DFT results

| crystal | space group | system | theory | remark | result |
|---|---|---|---|---|---|
| Mo15Nb | Pm-3m, #221 | - | r2SCAN | - | bulk modulus B 267 GPa |
| RhAg2F8 | C2/m, #12 | - | r2SCAN | - | theoretical smallest direct band-gap energy E_g,dir 0.15 eV |
| Bi2Sr2Ba | P-3m1, #164 | - | r²SCAN + SOC | The undoped crystal's own electrons and holes change the coefficient by 10 μV/K or more up to 10¹⁸ per cm³ at 900 K, and the second set's often at heavier doping and lower temperature too. Those values hang on the gap, and on giving electrons and holes the same relaxation time. r2SCAN usually makes a gap too narrow. HSE06 gives these bands a gap of 1.01 eV | intrinsic Seebeck coefficient along the a axis at 600 K -565 uV/K; intrinsic Seebeck coefficient along the a axis at 900 K -389 uV/K; intrinsic Seebeck coefficient along the c axis at 600 K 83 uV/K; intrinsic Seebeck coefficient along the c axis at 900 K -185 uV/K |
| half-Heusler CoTiSb | F-43m, #216 | point defect C_Sb, growth conditions giving the lowest defect formation energy | r²SCAN with HSE06 band edges | - | energy of defect formation with the Fermi level at the gap centre 4.76 eV |
| V2TiAg2Te6 | C2/m, #12 | - | r²SCAN+rVV10 | - | density of electronic states at ε_F 0.23 per eV per atom |
| C4H12O3P2 | C2/c, #15 | - | r²SCAN+rVV10 | - | enthalpy of formation -0.64 eV per atom |
| Na2ZnS2 | P21/c | - | r2SCAN | - | convex hull distance ΔE_hull 5 meV/atom; E_coh per atom 3.09 eV per atom; crystal density 2.76 g/cm³ |
| Sn3Cu7Co2 | P3m1, #156 | - | TM | - | total magnetic moment per atom 0.15 μB per atom |
| Ba3As2O6 | P-1, #2 | - | HSE06 | - | high-frequency dielectric constant 3.41; optical refractive index 1.85; Δn 0.029; below-gap reflectance 0.089; electronic polarizability α_e 22.1 Å³ per formula unit |
| VMnCs2Br6 | Fm-3m, #225 | - | r²SCAN+U+rVV10 | - | average partial charge on cesium by Bader partitioning 0.85 e; average partial charge on manganese by Bader partitioning 1.39 e; average partial charge on vanadium by Bader partitioning 1.36 e; average partial charge on bromine by Bader partitioning -0.74 e |
| PuScNa2Se4 | P2/m, #10 | - | r²SCAN+rVV10 | - | electron effective mass 15.00 m0 |
| CaF2-type Ga2Pt | - | (110) surface | r2SCAN | - | surface formation energy 1.13 J m⁻² |
| tetragonal perovskite SrCsCl3 | - | p-type conduction | r²SCAN + SOC | - | Seebeck coefficient at 600 K and a carrier concentration of 1e+18 cm⁻³ 830 uV/K; Seebeck coefficient at 600 K and a carrier concentration of 1e+19 cm⁻³ 632 uV/K; Seebeck coefficient at 600 K and a carrier concentration of 1e+20 cm⁻³ 434 uV/K; Seebeck coefficient at 600 K and a carrier concentration of 1e+21 cm⁻³ 243 uV/K |
| BaSiO3 | R-3m | - | r2SCAN | - | electron Fröhlich parameter α_e 2.17; polaron binding energy for electrons 157 meV; electron effective mass including polaronic renormalisation 0.66 m0; hole Fröhlich parameter α_h 4.73; stabilisation energy of the hole polaron 356 meV; polaron-renormalized hole effective mass 7.2 m0 |
| Ag2ZnSiS4 | Pmn21 | interstitial H, in the growth that favours it most | r²SCAN with HSE06 band edges | - | energy of defect formation with the Fermi level at the gap centre 1.61 eV |
| Ho2O2Te | I4/mmm, #139 | (001) surface | r2SCAN | - | surface formation energy 0.72 J m⁻² |
| UBa6O8 | Fm-3m, #225 | - | r²SCAN+U | - | net magnetization 0.070 T; spin polarisation at the Fermi level 39 % |
| RbSrSiO4H | P2_1, #4 | - | r2SCAN | - | electric field gradient (EFG) V_zz at silicon nuclei 3.92 ×10²¹ V/m²; EFG asymmetry parameter η at the Si site 0.29 |
| Sr5Ge3 | I4/mcm | holes | HSE06 + SOC | - | Seebeck coefficient at 600 K and a carrier concentration of 1e+18 cm⁻³ 12 uV/K; Seebeck coefficient at 600 K and a carrier concentration of 1e+19 cm⁻³ 14 uV/K; Seebeck coefficient at 600 K and a carrier concentration of 1e+20 cm⁻³ 36 uV/K; Seebeck coefficient at 600 K and a carrier concentration of 1e+21 cm⁻³ 49 uV/K |
| SnMg4Te4Se | Cm, #8 | - | r2SCAN | - | electron effective mass 0.84 m0 |
| In2PoS2 | I4_1md, #109 | - | r²SCAN+rVV10 | - | electron effective mass 0.21 m0 |
| K3Ge(OH)S3·H2O | P-1 | S on Ge's site, in equilibrium with the phases into which the crystal would decompose | r²SCAN with HSE06 band edges | further charges may be stable | energy of defect formation with the Fermi level at the gap centre 3.51 eV |
| Re2K3NCl10 | I4/mmm, #139 | - | r²SCAN+rVV10 shifted to the HSE06 gap | - | long-wavelength limit of the optical refractive index n_∞ 1.98; high-frequency dielectric constant 3.94; 589 nm refractive index 2.12; birefringence in the long-wavelength limit 0.196; birefringence at a wavelength of 589 nm 0.274; threshold energy for direct absorption of 1 per micrometer 2.43 eV |
| Sc3Mg4Al | Immm | - | r2SCAN | - | electric field gradient (EFG) V_zz at aluminum nuclei -0.70 ×10²¹ V/m²; EFG asymmetry parameter η at the Al site 0.53; Al quadrupolar coupling magnitude 2.48 MHz; highest pure quadrupole resonance frequency of aluminum 0.710 MHz |